{"compound": "BaSm2O4", "space_group": "#62", "method": "r²SCANh", "remark": "4f levels left out", "calculated smallest direct gap [eV]": 4.47}
{"compound": "CuSCN", "space_group": "#186", "system": "positive charge carriers (holes)", "method": "r²SCAN with spin–orbit coupling", "thermoelectric power at 900 K and a carrier density of 1e+18 cm⁻³ [μV/K]": 706, "thermoelectric power at 900 K and a carrier density of 1e+19 cm⁻³ [μV/K]": 508, "thermoelectric power at 900 K and a carrier density of 1e+20 cm⁻³ [μV/K]": 312, "thermoelectric power at 900 K and a carrier density of 1e+21 cm⁻³ [μV/K]": 132}
{"compound": "In9SnTe6", "space_group": "#87", "method": "r²SCAN+rVV10", "total DOS at the Fermi energy calculated with SOC [per eV per atom]": 0.29}
{"compound": "Rb5InPb8", "space_group": "#166", "method": "r²SCAN with spin–orbit coupling", "remark": "The undoped crystal's own electrons and holes change the coefficient by 10 μV/K or more up to 10¹⁹ per cm³ at 600 K and up to 10²⁰ at 900 K, and the second set's often at heavier doping and lower temperature too. Those values hang on the gap, and on giving electrons and holes the same relaxation time. r2SCAN usually makes a gap too narrow. HSE06 gives these bands a gap of 0.50 eV", "intrinsic σ/τ along the a axis at 300 K [×10¹⁸ per Ω m s]": 0.0040, "intrinsic σ/τ along the a axis at 600 K [×10¹⁸ per Ω m s]": 0.49, "intrinsic σ/τ along the a axis at 900 K [×10¹⁸ per Ω m s]": 2.9, "conductivity-to-relaxation-time ratio (undoped, c direction, 300 K) [×10¹⁸ per Ω m s]": 0.00013, "conductivity-to-relaxation-time ratio (undoped, c direction, 600 K) [×10¹⁸ per Ω m s]": 0.012, "conductivity-to-relaxation-time ratio (undoped, c direction, 900 K) [×10¹⁸ per Ω m s]": 0.082}